First-principles data

crystal & space group & system & theory & result \\
\hline
CaMg & Pm-3m, No. 221 & - & r²SCAN, for the best-conducting or the mean polarisation & energy of the first plasmon for the polarisation of highest conductivity or averaged over polarisations 9.79 eV \\
EuB2O2F4 & P1, No. 1 & - & r2SCAN & ΔH_f -3.23 eV/atom \\
Cs6WO6 & R-3, No. 148 & - & r2SCAN & net magnetic moment μ 0.00 μB/atom \\
Ti2MoCN2 & P3m1, No. 156 & - & PBEsol & basal-plane resistivity scaling figure of merit (ρ_0λ) 7.543 10⁻¹⁶ Ω m²; c-axis resistivity–mean free path product 9.225 10⁻¹⁶ Ω m²; ν (Hill average) 0.250; longitudinal sound speed in the polycrystalline material 9.133 km/s; polycrystalline transverse sound velocity 5.274 km/s; Debye temperature from elastic wave velocities 819.3 K \\
ilmenite-type CuVO3 & R-3 & - & r²SCAN, of the electrons alone, at long wavelengths & refractive index n 4.196; birefringence Δn 0.573 \\
half-Heusler ScNiSb & - & +2.25% biaxial strain in the (001) plane, other dimensions held & PET-OMAD-S+D3(BJ) (machine-learned potential) & E_strain 14.71 meV/atom; average of the two in-plane principal stresses (tension taken as positive) 5.649 GPa \\
NiCoO3 & R-3m & - & r2SCAN & atomic volume 9.5 Å³/atom \\
LiAlV4O6 & C2 & - & r²SCAN+U & crystal density 4.88 g/cc; energy relative to competing phases 48 meV/atom \\